Computed values

[DFT (r2SCAN)] TiGeSi (space group Fdd2): unscreened plasma energy of free electrons = 5.17 eV, least unscreened plasma energy over polarisations = 4.97 eV, lowest plasmon = 18.88 eV, sunlight absorbed by an opaque piece = 45 %, daylight through a 10 nm film = 22 %, width of hyperbolic range = 0.00 eV